DFT results

* rhombohedral CdHg9 (space group R32): r2SCAN conventional cell volume (hexagonal axes) 1630 Å³, number of atoms in the cell 60
* antiperovskite AlTi3N: PET-MAD-S 1.6 (machine-learned potential) conventional cell volume (Z = 1) 69.85 Å³
* trigonal HgCd2Se3 (space group P3m1): r2SCAN conventional cell volume (Z = 1) 175.0 Å³
* KPt(PO4)2 (space group P-3): r2SCAN conventional cell volume 163.9 Å³, number of atoms in the cell 12, volume per atom 13.66 Å³
* tetragonal Cu3Mg2Ca (space group P4/mmm): r2SCAN conventional cell volume 104.7 Å³, number of atoms in the cell 6
* NaAu2 (space group P6/mmm): r2SCAN conventional cell volume (3 atoms) 57.08 Å³
* In3C (space group Pm-3m): r2SCAN conventional cell volume 107.9 Å³, number of formula units Z 1
* rhombohedral Al15Ca4 (space group R-3m): r2SCAN conventional cell volume (hexagonal axes) 1126 Å³, number of atoms in the cell 57
* monoclinic Zr2HfN (space group C2/m): r2SCAN conventional cell volume 144.6 Å³, number of formula units Z 2
* trigonal Nb3Hf3C4 (space group P3m1): LDA conventional cell volume 136.2 Å³, number of atoms in the cell 10
* cubic Ti3Al3Na4O12Cl (space group P-43n): r2SCAN conventional cell volume (Z = 2) 777.9 Å³
* δ-WN (space group P-6m2): LDA conventional cell volume 19.84 Å³, number of formula units Z 1
* tetragonal ZnLuLaCa (space group I4/mmm): PBEsol conventional cell volume (Z = 4) 468.0 Å³
* orthorhombic Ti2LaKO6 (space group Amm2): PBE conventional cell volume (Z = 2) 246.7 Å³, volume per atom 12.33 Å³
* honeycomb sodium iridate: PBE conventional cell volume (24 atoms) 281.9 Å³, volume per atom 11.75 Å³
* tetragonal ZrGa2ZnN4 (space group I-4): r2SCAN+D3(BJ) conventional cell volume (Z = 2) 197.6 Å³
* HfH2S2 (space group C2/m): HSE06+D3(BJ) conventional cell volume (10 atoms) 183.0 Å³
* rhombohedral BiSnSbTe4 (space group R3m): LDA conventional cell volume (hexagonal axes) 661.3 Å³, number of formula units Z 3
* monoclinic BiYRa2O6 (space group C2/m): r2SCAN conventional cell volume (Z = 2) 327.4 Å³, volume per atom 16.37 Å³
* monoclinic BiSb7P6Se2 (space group Cm): r2SCAN (remark: doubtful: it relaxed to a cell whose proportions differ from the given one's by over 8%) conventional cell volume 816.6 Å³, number of atoms in the cell 32
* monoclinic Be2Si2Bi3Sb (space group C2): HSE06 conventional cell volume (16 atoms) 419.5 Å³
* rhombohedral Cd5SeS4 (space group R3m): r2SCAN+rVV10 conventional cell volume (hexagonal axes) 770.1 Å³, number of formula units Z 3
* rhombohedral Cu2NiBa (space group R3m): r2SCAN conventional cell volume (hexagonal axes, Z = 3) 246.2 Å³
* Bi2Te3-type indium sesquitelluride: r2SCAN+rVV10 conventional cell volume (hexagonal axes, 15 atoms) 464.1 Å³, volume per atom 30.94 Å³
* orthorhombic Rh6VMg5 (space group Cmmm): PBEsol conventional cell volume (Z = 2) 346.3 Å³
* rhombohedral lithium niobite (LiNbO2) (space group R3m): r2SCAN conventional cell volume (hexagonal axes, 12 atoms) 115.5 Å³
* cubic GaCdSc2 (space group Fm-3m): HSE06 conventional cell volume (16 atoms) 325.1 Å³
* triclinic NbIr2Ti6Sr7O24 (space group P1): r2SCAN conventional cell volume 481.6 Å³, number of atoms in the cell 40
* triclinic GaAlLi2SeTe3 (space group P1): r2SCAN conventional cell volume 226.3 Å³, number of formula units Z 1, volume per atom 28.29 Å³
* trigonal GeSi2 (space group P3m1): PBE conventional cell volume (Z = 4) 258.3 Å³
* orthorhombic InCuNi (space group Amm2): SevenNet-l3i5 (machine-learned potential) conventional cell volume 197.9 Å³, number of formula units Z 4
* monoclinic SnCaNa2STe3 (space group Cm): PBEsol conventional cell volume (16 atoms) 579.1 Å³, volume per atom 36.19 Å³